DFT results

* Hf3SnO8 (space group I-42m), +3.6% biaxial strain in the (001) plane: GGA-PBEsol E_strained − E_unstrained 44.69 meV/atom, avg. in-plane stress (+ = tension) 16.97 GPa
* SnGe4Si7 (space group P3m1), +3% biaxial strain in the (0001) plane: PET-OMat-S (machine-learned potential) E_strained − E_unstrained 19.13 meV/atom, avg. in-plane stress (+ = tension) 4.258 GPa
* Mg2GeO4 (space group I-42d), +3% biaxial strain in the (001) plane: PET-MAD-S 1.6 (machine-learned potential) E_strained − E_unstrained 8.785 meV/atom, avg. in-plane stress (+ = tension) 3.860 GPa
* InAl3N4 (space group Amm2), +1.5% biaxial strain in the (001) plane: r²SCAN E_strained − E_unstrained 3.780 meV/atom, avg. in-plane stress (+ = tension) 3.528 GPa